r²SCAN predicts that Ti4Nb7Mo (space group I4/mmm) has an average volume per atom of 17.4 Å³ per atom.

r²SCAN and HSE06 gives IrLi6KO6 (space group R-3m) an optical dielectric constant of 3.73, an ionic permittivity of 6.11, a n of 1.93, a birefringence of 0.029, a reflectivity below the band gap of 0.101 and an α_el of 15.5 Å³ per formula unit.

r²SCAN+rVV10 gives CH3N2ORb (space group Pbca) a single-crystal elastic constant C11 of 41.3 GPa, a single-crystal elastic constant C12 of 17.5 GPa, a single-crystal elastic constant C13 of 21.6 GPa, a single-crystal elastic constant C22 of 32.9 GPa, a single-crystal elastic constant C23 of 19.8 GPa and a single-crystal elastic constant C33 of 43.5 GPa.

r²SCAN gives amorphous 87SnO2-9.6In2O3-3.4Al2O3 (mol%) (remark: a learned potential made the glass) a low-frequency dielectric constant of 15.329.